Simulation summary

TiNi2B2 (I4/mmm)
functional: RPA@r²SCAN
formation energy per atom: -0.53 eV per atom

Ti₂NbAl₅ (Pmm2)
functional: HSE06
formation energy per atom: -0.46 eV per atom

Ca₆In₅Ge (Cmmm)
functional: r²SCAN
formation energy per atom: -0.57 eV per atom

Zr₄PtSi (P4/mcc)
functional: PET-MAD-S 1.6 (machine-learned potential)
formation energy per atom: -0.81 eV per atom

Ni₃Sc₁₂N₁₂H₂ (Immm)
functional: r²SCAN
formation energy per atom: -1.76 eV per atom

Nb₂Pt₃S₄Se₆ (P3m1)
functional: r²SCAN+D3(BJ)
remark: doubtful: it includes the strain energy of another functional's geometry
formation energy per atom: -0.70 eV per atom

Mo₈BS₁₆Cl₃ (R32)
functional: r²SCAN+rVV10
formation energy per atom: -1.01 eV per atom

TaAgAl₂ (P4/mmm)
functional: HSE06
remark: doubtful: it includes the strain energy of another functional's geometry
formation energy per atom: -0.18 eV per atom

MgVCo₂ (P4/mmm)
functional: LDA
remark: doubtful: it includes the strain energy of another functional's geometry
formation energy per atom: 0.01 eV per atom

Ir₂NiCu₂Al₅ (Amm2)
functional: r²SCAN
formation energy per atom: -0.64 eV per atom

La₂Au₃Zn₄Al (P-4m2)
functional: r²SCAN
formation energy per atom: -0.59 eV per atom

CdCu₄In (F-43m)
functional: vdW-DF-cx
remark: doubtful: it includes the strain energy of another functional's geometry
formation energy per atom: -0.03 eV per atom

Ru4Al3Si (R-3m)
functional: r²SCAN
formation energy per atom: -0.75 eV per atom

Ni₂Cd₃ (P-3m1)
functional: RPA@r²SCAN
formation energy per atom: 0.04 eV per atom

TaZr3C2N2 (P-6m2)
functional: r²SCAN
formation energy per atom: -1.35 eV per atom

MgAlPO (Pna21)
functional: r²SCAN+rVV10
formation energy per atom: -1.77 eV per atom

Mn₀.₅Fe₀.₅Sn₂ (I4/mcm), configurationally random alloy
functional: r²SCAN
formation energy per atom: 0.08 eV per atom

LaCe3O4 (Pm-3m)
functional: r²SCAN+U
formation energy per atom: -3.16 eV per atom

CuTa₃O₈ (C2/c)
functional: r²SCAN
formation energy per atom: -2.74 eV per atom

CuPt₃ (Pmmm)
functional: PET-OMAD-S (machine-learned potential)
formation energy per atom: -0.06 eV per atom

K₃PS₃ (R3m)
functional: MS0
formation energy per atom: -1.07 eV per atom

HfZr₂Al (I4/mmm)
functional: HSE06
remark: doubtful: it includes the strain energy of another functional's geometry
formation energy per atom: -0.25 eV per atom

Ga₃PAs₂ (C2/c)
functional: BEEF-vdW
formation energy per atom: 0.01 eV per atom

magnesiochromite (MgCr₂O₄)
functional: PBEsol
formation energy per atom: -2.25 eV per atom
expt.: formation enthalpy -426.3 kcal/mol (298 K)

Ti₃Co₅Al₂ (P4/mmm)
functional: PBEsol
formation energy per atom: -0.53 eV per atom

In₃Se (R-3m)
functional: r²SCAN+rVV10
formation energy per atom: -0.28 eV per atom

Sr₂Pt₃InGa₄ (P-4m2)
functional: r²SCAN
formation energy per atom: -0.81 eV per atom

Mg₂TaCo₅B₂ (P4/mbm)
functional: r²SCAN
formation energy per atom: -0.14 eV per atom

Tl3NdAc2Te6 (C2/m)
functional: r²SCAN+rVV10
formation energy per atom: -1.30 eV per atom

WC-type RuB
functional: RPA@r²SCAN
formation energy per atom: -0.30 eV per atom

Sr₂CaSnTeSe₃ (Pm)
functional: rSCAN
remark: doubtful: it includes the strain energy of another functional's geometry
formation energy per atom: -1.72 eV per atom

Er₆Mn₂₃ (Fm-3m)
functional: r²SCAN
formation energy per atom: -0.12 eV per atom